First-principles data

According to PBEsol, Hf2NS (P63/mmc) has a density of 11.95 g/cm³ and a states at Fermi level of 0.40 per eV per atom.
At the r2SCAN level, Gd2Rh3Si5 (Ibam) shows a density of 7.70 g/cm³, an energy above competing phases of -18 meV/atom, a cohesive energy of 5.77 eV/atom and a states at Fermi level of 0.40 per eV per atom.